Calculated properties

We ran GGA-PBEsol on LaCu2Ag3 (space group P6/mmm) and found that its in-plane ρλ product is 17.59 10⁻¹⁶ Ω m², its c-axis resistivity–mean free path product is 7.145 10⁻¹⁶ Ω m², its ν_H is 0.350, its longitudinal sound speed in the polycrystalline material is 4.049 km/s, its transverse acoustic velocity v_T in polycrystalline form is 1.946 km/s and its elastic-constant Debye temperature T_D is 246.8 K. When Ba₂ScO₃F (space group I4mm, No. 107) is calculated with r2SCAN shifted to the HSE06 gap, the refractive index at 589 nm (E ⊥ c) is 1.91 and the c-axis refractive index at 589 nm is 1.92. When V₂Mn₄GeSi (space group P4/mmm, No. 123) is calculated with HSE12 (remark: without LO-TO splitting), the highest phonon wavenumber at q = 0 (without LO–TO splitting) is 389 cm^-1. When amorphous Ge₈P₇S₃₁Se₅₄ is calculated with r2SCAN+rVV10 (remark: a learned potential made the glass), the isochoric specific heat capacity from harmonic phonons at 500 K is 0.398 J/g·K and the isochoric specific heat capacity from harmonic phonons at 600 K is 0.402 J/g·K. We ran DD-RSH-CAM on FrRbK₂Cl₄ (space group P2/m, No. 10) (in the CsRbK₂Cl₄ lattice) and found that its calculated band gap is 8.30 eV. When SrAlTaO5 (space group C2/c) is calculated with r²SCAN, the shear modulus G is 64 GPa and the modulus of elasticity is 164 GPa. We ran r²SCAN on Pr₂Co₇B₃ (space group P6/mmm, No. 191) and found that its Bader partial charge averaged over Pr sites is 1.40 e, its Bader partial charge averaged over Co sites is -0.18 e and its Bader partial charge averaged over B sites is -0.52 e. When Sr_K in K₈At₅Br₃ (space group R3̄m, No. 166) (6c site (0, 0, 0.26), most favorable growth conditions for this defect) is calculated with r2SCAN+rVV10 with HSE06 band edges, the defect formation energy at mid-gap is -1.36 eV. We ran r²SCAN on CsKIn2O2 (space group Cm) (remark: without LO-TO splitting) and found that its highest phonon wavenumber at q = 0 (without LO–TO splitting) is 398 cm^-1. We ran r2SCAN+rVV10 on Nb4Pd3Se12 (space group C2/m) and found that its partial DOS of Pd 4d states at E_F per eV and Pd atom is 0.34, its partial DOS of Nb 4d states at E_F per eV and Nb atom is 0.51 and its partial DOS of Se 4p states at E_F per eV and Se atom is 0.24. We ran r2SCAN+rVV10 on NaCl-type YTe and found that its Re(ε) at 633 nm is -2.4 and its imaginary dielectric function ε_2(633 nm) is 3.0. When Ba₆RhIn₂ (space group P2₁/c, No. 14) is calculated with r²SCAN (remark: metallic, and in good metals electrons carry most of the heat), the B/G ratio is 2.00, the longitudinal wave speed c_L is 2.28 km/s, the transverse speed of sound is 1.25 km/s, the average acoustic velocity is 1.39 km/s, the Debye temperature T_D is 115 K and the amorphous limit of the lattice thermal conductivity is 0.21 W/mK.